DFT results

compound; symmetry; case; method; remark; N(E) within ~0.2 eV of E_F [states/eV per atom]
ScPd2Mg2; #164; -; SCAN+rVV10; -; 0.524
LiY2Cu2; P4/mbm; at 4 GPa; mBEEF; doubtful; 0.784